DFT results

Q: What does r²SCAN give for Sc3Ir4Al in #47?
A: The net magnetic moment is 0.00 μB/formula unit.

Q: What does r²SCAN give for SnTeF6 in #43?
A: The net magnetic moment is 0.00 μB/formula unit.

Q: What does r²SCAN give for La2AgSn3 in #156?
A: The net magnetic moment is 0.00 μB/formula unit.

Q: What does r²SCAN give for Ti2Os4AlSb in #123?
A: The net magnetic moment is 0.00 μB/formula unit.